Within DFT (LDA), NpSn3 (P4/mmm) is found to have a total spin moment per formula unit of 0.00 μB. NbS8V3 (C2/m) was studied in HSEsol (remark: another spin order may be lower), where its total spin moment per formula unit equals 3.88 μB.